BaCaLa2Ni (space group P4/mmm) by r²SCAN => field gradient Vzz (Ni) -10.6 ×10²¹ V/m², field gradient's asymmetry (Ni) 0.00, quadrupole coupling size (Ni) 41.4 MHz, highest NQR line (Ni) 20.7 MHz
Fm-3m Na2S(111)/P42/mnm MgF2(101) stack, fit 3 by r2SCAN+rVV10 => work of separation 0.310 J/m², shortest distance across 2.26 Å, interface dipole -0.514 eV
TiPtS3Se (space group P3m1) by rVV10 => bulk modulus 49 GPa
Mg4 O5 Zn1 (space group C2/m, monoclinic) by r²SCAN => formation energy -2.7 eV per atom
CdSe(000-1) contacted by V3Sn by r²SCAN => interface energy 0.64 J/m²
Ni1 Pt2 Sc1 (space group P4/mmm, tetragonal) by r²SCAN => states at the Fermi level 0.51 per eV per atom
ZrNi4As2 (space group P42/mnm) by r²SCAN => formation energy -0.6 eV per atom
Al4 As1 N1 P2 (space group P-4m2, tetragonal) by HSE => mean electron effective mass 0.23 electron masses
Al1 Cs1 Sb4 Se12 Si2 (space group P-42c, tetragonal) by r2SCAN+rVV10 => net magnetic moment 0.0 μB per atom
Bi2 Ca4 S1 (space group I41/acd, tetragonal) by r2SCAN+rVV10 => quadrupole coupling size (S) 6.89 MHz, highest NQR line (S) 3.44 MHz
Au1 In3 Sr4 (space group P4/mmm, tetragonal) by r²SCAN => mean Bader basin volume (Sr) 21.3 Å³, mean Bader basin volume (Au) 39.0 Å³, mean Bader basin volume (In) 43.6 Å³
Ca1 Ge2 Hf1 O7 (space group C2, monoclinic), holes by HSE06+SOC => highest power factor over relaxation time (300 K) 11 ×10¹⁰ W/(m K² s), highest power factor over relaxation time (600 K) 17 ×10¹⁰ W/(m K² s), highest power factor over relaxation time (900 K) 18 ×10¹⁰ W/(m K² s)
interface of HgMgSe (Hg fraction 0.3125) with Hg0.3125Cd0.6875S0.9375Te0.0625 grown on ZnSe0.25Te0.75(001) by HSE06+SOC => electron barrier from the first layer into the second -0.536 eV, hole barrier from the first layer into the second -0.132 eV, calculated first layer's gap 1.916 eV, calculated second layer's gap 1.248 eV
ZnPt2O6 (space group P-31m) by r²SCAN => field gradient Vzz (Zn) 0.46 ×10²¹ V/m², field gradient's asymmetry (Zn) 0.00, quadrupole coupling size (Zn) 1.36 MHz, highest NQR line (Zn) 0.408 MHz, field gradient Vzz (O) -10.0 ×10²¹ V/m², field gradient's asymmetry (O) 0.30
NaCl-type zinc sulfide by r²SCAN => calculated band gap 0.1 eV [observed: ZnS (sphalerite, F-43m): band gap 3.6 eV (at Γ)]
Ba2CoO3 (space group Immm) by HSE => net magnetic moment 0.2 μB per atom
Au1 In1 S2 (space group Ibam, orthorhombic) by r2SCAN+rVV10 => mean electron effective mass 0.41 electron masses
In2Al3N5 (space group R-3m), at 7.5 GPa by mBJ => calculated band gap 3.6 eV
F5 O2 Y3 (space group Pnma, orthorhombic) by r²SCAN => field gradient Vzz (O) -0.76 ×10²¹ V/m², field gradient's asymmetry (O) 0.65, quadrupole coupling size (O) 0.468 MHz, highest NQR line (O) 0.131 MHz
Ca2InBi3 (space group C2/c) by r2SCAN+rVV10 => band centre from the Fermi level (filled shells, Bi 6p) -2.26 eV
Ga2 S2 Se2 Zn1 (space group C2, monoclinic) by r²SCAN => mean phonon frequency (Zn) 144 cm-1, mean phonon frequency (Ga) 181 cm-1, mean phonon frequency (Se) 159 cm-1, mean phonon frequency (S) 262 cm-1
Rb2PbHgF6 (space group Fm-3m) by r²SCAN => mean electron effective mass 0.59 electron masses
C2 N1 Zr8(001) surface (space group C2/m, monoclinic), outermost layer Zr4C, subsurface N by r²SCAN => surface energy 1.7 J/m²
Pd3Tl2S2 (space group R-3m) by r²SCAN => field gradient Vzz (S) -0.66 ×10²¹ V/m², field gradient's asymmetry (S) 0.00, quadrupole coupling size (S) 1.11 MHz, highest NQR line (S) 0.555 MHz